compound & space group & theory & result \\
\hline
orthorhombic La$_{12}$Si$_5$Bi & Immm & DFT-r2SCAN & Fermi-level DOS projected onto La 5d orbitals (per eV per La atom) 0.81; Fermi-level DOS projected onto La 4f orbitals (per eV per La atom) 0.074; Fermi-level DOS projected onto Si 3p orbitals (per eV per Si atom) 0.11; Fermi-level DOS projected onto Bi 6s orbitals (per eV per Bi atom) 0.012; Fermi-level DOS projected onto Bi 6p orbitals (per eV per Bi atom) 0.060 \\
tetragonal Pd$_2$Pt$_2$SeS$_3$ & P$\bar{4}$m2 & DFT-r2SCAN & Fermi-level DOS projected onto Pd 4d orbitals (per eV per Pd atom) 0.064; Fermi-level DOS projected onto Pt 5d orbitals (per eV per Pt atom) 0.11; Fermi-level DOS projected onto Se 4p orbitals (per eV per Se atom) 0.034; Fermi-level DOS projected onto S 3p orbitals (per eV per S atom) 0.026 \\
cubic Rh$_3$H$_8$ & Pm$\bar{3}$m & DFT-r2SCAN & Fermi-level DOS projected onto Rh 4d orbitals (per eV per Rh atom) 0.78; Fermi-level DOS projected onto H 1s orbitals (per eV per H atom) 0.081 \\
orthorhombic Sr$_3$Ni$_6$Sb$_4$P$_2$ & Immm & DFT-r2SCAN & Fermi-level DOS projected onto Sr 4d orbitals (per eV per Sr atom) 0.40; Fermi-level DOS projected onto Ni 3d orbitals (per eV per Ni atom) 0.79; Fermi-level DOS projected onto Sb 5s orbitals (per eV per Sb atom) 0.048; Fermi-level DOS projected onto Sb 5p orbitals (per eV per Sb atom) 0.52; Fermi-level DOS projected onto P 3p orbitals (per eV per P atom) 0.32 \\
orthorhombic Ca$_3$LaIn$_2$ & Pmc2$_1$ & DFT-r2SCAN & Fermi-level DOS projected onto Ca 3d orbitals (per eV per Ca atom) 0.48; Fermi-level DOS projected onto La 5d orbitals (per eV per La atom) 0.99; Fermi-level DOS projected onto La 4f orbitals (per eV per La atom) 0.11; Fermi-level DOS projected onto In 5s orbitals (per eV per In atom) 0.019; Fermi-level DOS projected onto In 5p orbitals (per eV per In atom) 1.03 \\
orthorhombic Nb$_3$B$_3$C & Cmcm & DFT-r2SCAN & Fermi-level DOS projected onto Nb 4d orbitals (per eV per Nb atom) 0.41; Fermi-level DOS projected onto B 2p orbitals (per eV per B atom) 0.043; Fermi-level DOS projected onto C 2p orbitals (per eV per C atom) 0.12 \\
orthorhombic LaMn$_2$GeC & Cmcm & DFT-r2SCAN & Fermi-level DOS projected onto La 5d orbitals (per eV per La atom) 0.18; Fermi-level DOS projected onto La 4f orbitals (per eV per La atom) 0.079; Fermi-level DOS projected onto Mn 3d orbitals (per eV per Mn atom) 0.64; Fermi-level DOS projected onto Ge 4s orbitals (per eV per Ge atom) 0.027; Fermi-level DOS projected onto Ge 4p orbitals (per eV per Ge atom) 0.38; Fermi-level DOS projected onto C 2p orbitals (per eV per C atom) 0.28 \\
Gd3CoAl3Ge2 & P-62m & DFT-r2SCAN & Fermi-level DOS projected onto Gd 5d orbitals (per eV per Gd atom) 0.37; Fermi-level DOS projected onto Gd 4f orbitals (per eV per Gd atom) 0.023; Fermi-level DOS projected onto Co 3d orbitals (per eV per Co atom) 0.34; Fermi-level DOS projected onto Al 3p orbitals (per eV per Al atom) 0.097; Fermi-level DOS projected onto Ge 4s orbitals (per eV per Ge atom) 0.006; Fermi-level DOS projected onto Ge 4p orbitals (per eV per Ge atom) 0.076 \\
orthorhombic Ti$_2$Rh$_3$Pt$_3$ & Pmmm & DFT-r2SCAN & Fermi-level DOS projected onto Ti 3d orbitals (per eV per Ti atom) 0.22; Fermi-level DOS projected onto Rh 4d orbitals (per eV per Rh atom) 0.79; Fermi-level DOS projected onto Pt 5d orbitals (per eV per Pt atom) 0.49 \\
monoclinic Sc$_6$P$_3$SeS$_2$ & C2/m & DFT-r2SCAN & Fermi-level DOS projected onto Sc 3d orbitals (per eV per Sc atom) 0.62; Fermi-level DOS projected onto P 3p orbitals (per eV per P atom) 0.058; Fermi-level DOS projected onto Se 4p orbitals (per eV per Se atom) 0.073; Fermi-level DOS projected onto S 3p orbitals (per eV per S atom) 0.063 \\
La2IrZn3 & Cm & DFT-r2SCAN & Fermi-level DOS projected onto La 5d orbitals (per eV per La atom) 0.86; Fermi-level DOS projected onto La 4f orbitals (per eV per La atom) 0.10; Fermi-level DOS projected onto Ir 5d orbitals (per eV per Ir atom) 0.36; Fermi-level DOS projected onto Zn 3d orbitals (per eV per Zn atom) 0.009 \\
trigonal Ca$_2$Au$_7$Al$_{12}$ & P$\bar{3}$ & DFT-r2SCAN & Fermi-level DOS projected onto Ca 3d orbitals (per eV per Ca atom) 0.30; Fermi-level DOS projected onto Au 5d orbitals (per eV per Au atom) 0.072; Fermi-level DOS projected onto Al 3p orbitals (per eV per Al atom) 0.34 \\